With r²SCAN with HSE06 band edges, we obtain for an oxygen interstitial (O_i) in CaIn2O4 (calcium indate) (Fd-3m) a trap depth E_c − E_t (2+/+) of 3.42 eV, a trap level E_t − E_v (+/0) of 0.90 eV, a donor ionization energy (+/0) of 2.67 eV, an acceptor ionization energy (0/−) of 2.82 eV and a trap depth E_c − E_t (0/−) of 0.74 eV.
Calculations on a nitrogen atom occupying a sulfur lattice site (N_S) in Sm2Ti2O5S2 (I4/mmm) with r²SCAN with HSE06 band edges (remark: further charges may be stable; 4f levels left out) yield a trap depth E_c − E_t (0/−) of 1.73 eV.
When GaN (P63mc) is measured, the defect level below the conduction band is 0.4 eV (for C, donor, tentatively Ga site). With HSE, we obtain for a carbon atom occupying a gallium lattice site (C_Ga) in α-gallium nitride (remark: further charges may be stable) a donor ionization energy (+/0) of 0.03 eV.
Calculations on a nitrogen atom occupying an oxygen lattice site (N_O) in scheelite-type potassium pertechnetate with r²SCAN with HSE06 band edges yield a trap depth E_c − E_t (3+/2+) of 4.67 eV, a trap level E_t − E_v (2+/+) of 1.53 eV, a trap depth E_c − E_t (2+/+) of 3.24 eV, an acceptor ionization energy (0/−) of 3.40 eV and a trap depth E_c − E_t (0/−) of 1.37 eV.